Calculated properties

V₂BiAcO₈ (#119)
functional: r²SCAN + spin-orbit coupling
r2SCAN gap with SOC: 3.23 eV

Pb₂Cs₂BrCl₅ (#38)
functional: r²SCAN + spin-orbit coupling
r2SCAN gap with SOC: 1.43 eV

SrCs₂Cl₄ (#55)
functional: r²SCAN + spin-orbit coupling
r2SCAN gap with SOC: 5.53 eV

NiCa₂H₄ (#15)
functional: r²SCAN + spin-orbit coupling
r2SCAN gap with SOC: 1.40 eV

Al2SbSe4 (P4/nnc)
functional: r²SCAN + spin-orbit coupling
r2SCAN gap with SOC: 2.17 eV

C5H8O3S (P-1)
functional: r²SCAN + spin-orbit coupling
r2SCAN gap with SOC: 4.11 eV

Na4WO2N2 (P-1)
functional: r²SCAN + spin-orbit coupling
r2SCAN gap with SOC: 2.49 eV

C₅H₅CdCl₃N₄ (#14)
functional: r²SCAN + spin-orbit coupling
r2SCAN gap with SOC: 3.41 eV

Ca2ZrSi4O12 (P21/m)
functional: r²SCAN + spin-orbit coupling
r2SCAN gap with SOC: 5.61 eV

CeRb₂Br₈ (#12)
functional: r²SCAN + spin-orbit coupling
r2SCAN gap with SOC: 0.92 eV

fluorobenzoic acid (#14)
functional: r²SCAN + spin-orbit coupling
r2SCAN gap with SOC: 3.60 eV

Al₂Zn₂S₅ (#4)
functional: r²SCAN + spin-orbit coupling
r2SCAN gap with SOC: 3.71 eV

Na₂KRbTe₂ (#99)
functional: r²SCAN + spin-orbit coupling
r2SCAN gap with SOC: 2.39 eV

C12H8N6 (P21/c)
functional: r²SCAN + spin-orbit coupling
r2SCAN gap with SOC: 1.49 eV